First-principles data

## MgZn2Se3 (Cc), (101) surface, ending in MgZn2Se3 over MgZn2Se3, from the bulk band edges
DFT-r2SCAN results
surface electron affinity: 3.77 eV

## Hf2 Ni9 Zr1 (R-3m)
DFT-r2SCAN results
net magnetic moment: 0.00 μB per atom